Computed values

compound  space group  functional  remark  result
rhombohedral GeSb2Se4  No. 160  DFT-LDA  -  volume of the conventional unit cell (hexagonal axes) 512.1 Å³; number of atoms in the cell 21
cubic La6LuIn  No. 225  DFT (r2SCAN)  -  cell volume (32 atoms) 1082 Å³
orthorhombic zinc monoarsenide  -  r2SCAN+rVV10  -  unit cell volume (Z = 8) 306.4 Å³; volume per atom 19.15 Å³
monoclinic ordered WSi0.5Ge0.5  No. 10  DFT (r2SCAN)  -  unit cell volume 59.91 Å³; number of atoms in the cell 4
Ir4AgCu  Amm2  hybrid DFT (HSE06)  -  volume of the conventional unit cell (12 atoms) 170.1 Å³
orthorhombic La3MgAl  No. 63  DFT (r2SCAN)  -  unit cell volume (20 atoms) 624.4 Å³
trigonal Na2PbSe2  No. 164  r2SCAN+rVV10  -  volume of the conventional unit cell 134.3 Å³; number of formula units Z 1; volume per atom 26.86 Å³
hexagonal CuCN (copper(I) cyanide)  No. 183  rev-vdW-DF2  doubtful: two programs disagree under rev-vdW-DF2  cell volume 47.16 Å³; number of atoms in the cell 3; volume per atom 15.72 Å³
orthorhombic CaIrS2O  No. 63  SevenNet-l3i5 (machine-learned potential)  -  unit cell volume (Z = 4) 338.2 Å³
orthorhombic Co3Ga2Ge  No. 65  DFT (r2SCAN)  -  unit-cell volume (12 atoms) 140.4 Å³; volume per atom 11.70 Å³
monoclinic Y2ZrC3  No. 12  hybrid DFT (HSE06)  -  cell volume V 180.4 Å³; number of formula units Z 2
AgGa3  P4/mmm  DFT (PBEsol)  -  cell volume V 69.23 Å³; number of formula units Z 1